{"formula": "PbH2", "sg": "Fm-3m", "xc": "PET-OMAD-S (machine-learned potential)", "unit cell volume [Å³]": 166.4, "number of formula units Z": 4}